First-principles data

Task: estimate the HSE06 hybrid DFT result for a substitutional Ho impurity at the Li site in ilmenite NbLiO3 (remark: further charges may be stable; 4f levels left out).
Answer: (2+/0) charge transition level above the VBM 4.31 eV and (2+/0) charge transition level below the CBM 1.19 eV

Q: What does HSE06 hybrid DFT give for Ru2CaH6 [Pnma]?
A: The calculated E_g (direct) is 1.78 eV.

Q: What does rev-vdW-DF2 give for a substitutional Sb impurity at the Zr site in TiZrSe4 [P2/m] (1 of 4 replaced)?
A: The density of states within about 0.4 eV of the Fermi energy is 0.292 states/eV per atom.

Task: estimate the r2SCAN+rVV10 result for ZnMg2S3 [Cc].
Answer: B_0 67 GPa

Task: estimate the r2SCAN+rVV10 with HSE06 band edges result for F on O's site in HfMo2O8 [P-31c] (site 12i at 0.05 0.36 0.8, in the growth that favours it most) (remark: further charges may be stable).
Answer: formation energy with the Fermi level at midgap -0.18 eV

Task: estimate the r2SCAN meta-GGA result for Hf5Sc [Cm].
Answer: ε_2 at 0.5 eV excluding the intraband (Drude) term 31, ε_2 at 0.75 eV excluding the intraband (Drude) term 42, ε_2 at 1 eV excluding the intraband (Drude) term 40, ε_2 at 1.25 eV excluding the intraband (Drude) term 29, ε_2 at 1.5 eV excluding the intraband (Drude) term 22 and ε_2 at 2 eV excluding the intraband (Drude) term 22

Q: What does GGA-PBEsol give for Ni3PtSi2 [P-6m2]?
A: The volume per atom is 11.8 Å^3/atom.

Q: What does r2SCAN with HSE06 band edges give for the LaPd3/silicon(110) contact (remark: this method failed its lab check)?
A: The n-SBH is 0.59 eV and the p-SBH is 0.53 eV.

Task: estimate the r2SCAN meta-GGA result for Zr5GaS8 [C2/m].
Answer: ε_2 at 0.5 eV excluding the intraband (Drude) term 40, ε_2 at 0.75 eV excluding the intraband (Drude) term 26, ε_2 at 1 eV excluding the intraband (Drude) term 21, ε_2 at 1.25 eV excluding the intraband (Drude) term 14, ε_2 at 1.5 eV excluding the intraband (Drude) term 7.4 and ε_2 at 2 eV excluding the intraband (Drude) term 4.0

Measurements on Mg2SiO4 (forsterite, Pnma) find a size of the birefringence of 0.035 (at 589 nm). Measurements on Mg2SiO4 (olivine) find a refractive index of 1.651 (at 589 nm, mean index).
Q: What does r2SCAN meta-GGA give for Mg2SiO4 [P-3m1]?
A: The optical permittivity ε_opt is 2.71, the ionic contribution to the dielectric constant is 4.79, the index of refraction is 1.65, the optical birefringence is 0.025, the below-gap reflectance is 0.060 and the high-frequency polarizability α_∞ is 6.32 Å³ per formula unit.

Task: estimate the r2SCAN + SOC result for Rb2FrF3 [Immm].
Answer: valence-band spin splitting 0.00 meV, linear spin-splitting coefficient for holes 0.00 eV Å, conduction-band spin splitting 0.00 meV and spin-splitting parameter α of the conduction band 0.00 eV Å

Q: What does r2SCAN meta-GGA give for Pt2InGe [Pmmn]?
A: The unscreened Drude plasma energy is 6.70 eV, the lowest principal unscreened plasma frequency is 5.55 eV, the lowest plasmon energy is 13.59 eV, the −ε_1/ε_2 at 633 nm is 0.68, the α_s (opaque sample) is 35 % and the luminous transmittance T_lum for a 10 nm thin film is 37 %.

Q: What does r2SCAN meta-GGA give for AgLa4SiN [Cmcm]?
A: The La 5d orbital occupancy per atom is 1.9, the E_F-referenced center of mass of the occupied La 5d partial DOS is -1.74 eV, the La 4f orbital occupancy per atom is 0.2, the E_F-referenced center of mass of the occupied La 4f partial DOS is -1.81 eV, the Ag 4d orbital occupancy per atom is 9.7 and the E_F-referenced center of mass of the occupied Ag 4d partial DOS is -5.06 eV.

Task: estimate the r2SCAN+rVV10 result for GaSiTe [R-3m].
Answer: electric field gradient V_zz at Te -13.9 ×10²¹ V/m² and asymmetry parameter of the electric field gradient at Te 0.00

Q: What does r2SCAN meta-GGA give for a (10-11) slab of Ca5V3O14 [P63/m] (O (out of 4 O) termination above a half-occupied layer of Ca, a half-occupied layer of O and CaVO)?
A: The vacuum work function is 4.24 eV.

Q: What does r2SCAN+rVV10 give for P6/mmm YSi2(10-10) on P213 RuSi(110)?
A: The closest atomic contact across the interface is 2.29 Å and the interfacial dipole shift is -0.66 eV.